DFT results

## B2Ca2O6Yb (No. 12)
r2SCAN results
intensity reflection coefficient at 450 nm: 10 %
intensity reflection coefficient at 550 nm: 8 %
intensity reflection coefficient at 633 nm: 7 %
intensity reflection coefficient at 650 nm: 8 %

## C3Mn2Ti2 (No. 12)
r2SCAN results
average Bader volume of Ti: 8.6 Å³
average Bader volume of Mn: 11.3 Å³
average Bader volume of C: 11.4 Å³

## C22H24Cd2N10O12S2 (No. 2)
r²SCAN+rVV10 shifted to the HSE06 gap results
RI (long-wavelength limit): 1.72
electronic part of the relative permittivity (ε_el): 2.94
refractive index n (λ = 589 nm): 1.75
birefringence in the long-wavelength limit: 0.139
birefringence value (Δn) at λ = 589 nm: 0.153
Abbe number: 33

## amorphous Zr0.6Al0.4O1.1N0.47 on 4H-SiC
r²SCAN with hybrid band edges results
remark: a learned potential made the glass
valence band offset of 4H-SiC with respect to Zr0.6Al0.4O1.1N0.47: 1.158 eV

## KVPO4·H2O (No. 31)
r²SCAN+U results
net spin moment: 0.00 μ_B/atom

## AlC4Mn2MoTi2 (No. 187)
r2SCAN results
ΔH_f: -0.50 eV atom⁻¹

## MnTaTe (No. 216)
r2SCAN results
ΔH_f: 0.02 eV atom⁻¹

## ZnSn2O5 (Cmcm), Al on Zn's site, in the growth that favours it most
r²SCAN with HSE06 band edges results
remark: further charges may be stable
formation energy with the Fermi level at midgap: -0.94 eV